Within DFT-r2SCAN, MgP$_4$ (magnesium phosphide) (P2$_1$/c) (evaluated at temperature T = 300 K) is found to have a cubic anharmonic force as a percentage of the harmonic force at classical thermal displacements of 16, a four-phonon scattering as a percentage of all scattering of heat-carrying phonons of 10 and a wave-like tunneling share of κ$_L$ in percent of 2.

Within r2SCAN+rVV10, Cs$_5$As$_2$Br$_{12}$ (R$\bar{3}$m) (evaluated at temperature T = 300 K) is found to have a cubic anharmonic force as a percentage of the harmonic force at classical thermal displacements of 28, a four-phonon scattering as a percentage of all scattering of heat-carrying phonons of 10 and a wave-like tunneling share of κ$_L$ in percent of 31.

Within DFT-r2SCAN, ordered CdSiAs$_{1.5}$P$_{0.5}$ (C2) (evaluated at temperature T = 300 K) is found to have a cubic anharmonic force as a percentage of the harmonic force at classical thermal displacements of 18, a four-phonon scattering as a percentage of all scattering of heat-carrying phonons of 13 and a wave-like tunneling share of κ$_L$ in percent of 1.

Within DFT-r2SCAN, CuTaO$_3$F (P$\bar{1}$) (evaluated at temperature T = 300 K) is found to have a cubic anharmonic force as a percentage of the harmonic force at classical thermal displacements of 15, a four-phonon scattering as a percentage of all scattering of heat-carrying phonons of 7 and a wave-like tunneling share of κ$_L$ in percent of 4.

Within r2SCAN+U, CoMnCrO$_4$ (cobalt manganese chromium oxide) (P4$_1$22) (evaluated at temperature T = 300 K) is found to have a cubic anharmonic force as a percentage of the harmonic force at classical thermal displacements of 16, a four-phonon scattering as a percentage of all scattering of heat-carrying phonons of 2 and a wave-like tunneling share of κ$_L$ in percent of 4.

Within DFT-r2SCAN, Ti2Fe3Sb2 (R3m) (at 600 K) is found to have a cubic anharmonic force as a percentage of the harmonic force at classical thermal displacements of 21, a four-phonon scattering as a percentage of all scattering of heat-carrying phonons of 5 and a wave-like tunneling share of κ$_L$ in percent of 4.

L-SbOF (evaluated at temperature T = 300 K) was studied in r2SCAN+rVV10, where its cubic anharmonic force as a percentage of the harmonic force at classical thermal displacements equals 15, its four-phonon scattering as a percentage of all scattering of heat-carrying phonons equals 18 and its wave-like tunneling share of κ$_L$ in percent equals 11.

Be2TeSe (I-42d) (at 300 K) was studied in DFT-r2SCAN, where its cubic anharmonic force as a percentage of the harmonic force at classical thermal displacements equals 16, its four-phonon scattering as a percentage of all scattering of heat-carrying phonons equals 6 and its wave-like tunneling share of κ$_L$ in percent equals 0.00.

Within DFT-r2SCAN, Sc$_4$C$_3$ (scandium carbide) (I$\bar{4}$3d) (evaluated at temperature T = 600 K) is found to have a cubic anharmonic force as a percentage of the harmonic force at classical thermal displacements of 18, a four-phonon scattering as a percentage of all scattering of heat-carrying phonons of 20 and a wave-like tunneling share of κ$_L$ in percent of 18.

LaMg$_3$Sb$_3$ (lanthanum magnesium antimonide) (R$\bar{3}$) (evaluated at temperature T = 600 K) was studied in r2SCAN+rVV10, where its cubic anharmonic force as a percentage of the harmonic force at classical thermal displacements equals 29, its four-phonon scattering as a percentage of all scattering of heat-carrying phonons equals 10 and its wave-like tunneling share of κ$_L$ in percent equals 9.

Within r2SCAN+U, CdVO3 (Pnma) (at 300 K) is found to have a cubic anharmonic force as a percentage of the harmonic force at classical thermal displacements of 16, a four-phonon scattering as a percentage of all scattering of heat-carrying phonons of 10 and a wave-like tunneling share of κ$_L$ in percent of 7.

Within r2SCAN+rVV10, intermetallic La$_3$Cu$_3$Bi$_4$ (I$\bar{4}$3d) (evaluated at temperature T = 300 K) is found to have a cubic anharmonic force as a percentage of the harmonic force at classical thermal displacements of 17, a four-phonon scattering as a percentage of all scattering of heat-carrying phonons of 5 and a wave-like tunneling share of κ$_L$ in percent of 9.

Within DFT-r2SCAN, Li$_2$MnSnS$_4$ (lithium manganese tin sulfide) (Pc) (evaluated at temperature T = 300 K) is found to have a cubic anharmonic force as a percentage of the harmonic force at classical thermal displacements of 22, a four-phonon scattering as a percentage of all scattering of heat-carrying phonons of 12 and a wave-like tunneling share of κ$_L$ in percent of 2.

CuInS2 (Pna21) (at 300 K) was studied in DFT-r2SCAN, where its cubic anharmonic force as a percentage of the harmonic force at classical thermal displacements equals 22, its four-phonon scattering as a percentage of all scattering of heat-carrying phonons equals 21 and its wave-like tunneling share of κ$_L$ in percent equals 2.

Within DFT-r2SCAN, breyite (CaSiO$_3$) (evaluated at temperature T = 600 K) is found to have a cubic anharmonic force as a percentage of the harmonic force at classical thermal displacements of 20, a four-phonon scattering as a percentage of all scattering of heat-carrying phonons of 13 and a wave-like tunneling share of κ$_L$ in percent of 38.

CaMoN$_3$ (calcium molybdenum nitride) (C2/m) (evaluated at temperature T = 300 K) was studied in DFT-r2SCAN, where its cubic anharmonic force as a percentage of the harmonic force at classical thermal displacements equals 15, its four-phonon scattering as a percentage of all scattering of heat-carrying phonons equals 8 and its wave-like tunneling share of κ$_L$ in percent equals 4.

BaTb2O4 (Pnma) (at 600 K) was studied in DFT-r2SCAN, where its cubic anharmonic force as a percentage of the harmonic force at classical thermal displacements equals 22, its four-phonon scattering as a percentage of all scattering of heat-carrying phonons equals 10 and its wave-like tunneling share of κ$_L$ in percent equals 19.

Within r2SCAN+rVV10, Ba$_2$GdCl$_7$ (barium gadolinium chloride) (P2$_1$/c) (evaluated at temperature T = 300 K) is found to have a cubic anharmonic force as a percentage of the harmonic force at classical thermal displacements of 21, a four-phonon scattering as a percentage of all scattering of heat-carrying phonons of 12 and a wave-like tunneling share of κ$_L$ in percent of 44.

monoclinic CaSi$_2$O$_5$ (evaluated at temperature T = 600 K) was studied in DFT-r2SCAN, where its cubic anharmonic force as a percentage of the harmonic force at classical thermal displacements equals 17, its four-phonon scattering as a percentage of all scattering of heat-carrying phonons equals 8 and its wave-like tunneling share of κ$_L$ in percent equals 17.

TiSe3 (P21/m) (at 300 K) was studied in r2SCAN+rVV10, where its cubic anharmonic force as a percentage of the harmonic force at classical thermal displacements equals 19, its four-phonon scattering as a percentage of all scattering of heat-carrying phonons equals 13 and its wave-like tunneling share of κ$_L$ in percent equals 3.

Within DFT-r2SCAN, triclinic Ca2LaRuO6 (P-1) (at 600 K) is found to have a cubic anharmonic force as a percentage of the harmonic force at classical thermal displacements of 22, a four-phonon scattering as a percentage of all scattering of heat-carrying phonons of 19 and a wave-like tunneling share of κ$_L$ in percent of 41.

LaO$_2$ (lanthanum oxide) (P$\bar{1}$) (evaluated at temperature T = 300 K) was studied in DFT-r2SCAN, where its cubic anharmonic force as a percentage of the harmonic force at classical thermal displacements equals 18.

BaP$_4$Te$_2$ (Pnma) (evaluated at temperature T = 600 K) was studied in r2SCAN+rVV10, where its cubic anharmonic force as a percentage of the harmonic force at classical thermal displacements equals 24, its four-phonon scattering as a percentage of all scattering of heat-carrying phonons equals 20 and its wave-like tunneling share of κ$_L$ in percent equals 15.

Sr2CaSe3 (Immm) (at 300 K) was studied in r2SCAN+rVV10, where its cubic anharmonic force as a percentage of the harmonic force at classical thermal displacements equals 18, its four-phonon scattering as a percentage of all scattering of heat-carrying phonons equals 12 and its wave-like tunneling share of κ$_L$ in percent equals 2.